First-principles data

crystal  space group  theory  transverse contraction ratio  mass density [g/cm^3]  B [GPa]
La2Pd4GaSb3  P-4m2  r²SCAN  0.37  8.61  103